Compound & Space group & Functional & Maximum longitudinal piezoelectric modulus e [C/m2] & Maximum longitudinal piezoelectric strain constant [pC/N] & Maximum piezoelectric strain constant in shear [pC/N] & Magnitude of the hydrostatic piezoelectric coefficient d$_h$ [pC/N] & Maximum longitudinal piezoelectric voltage coefficient g$_{33}$* [mV m/N] & Highest electromechanical coupling constant K² (thickness mode) [%] \\
\hline
SrIrTeO6 & P312 & r2SCAN and HSE06 & 0.10 & 1.3 & 3.0 & 0.0 & 13.6 & 0.1 \\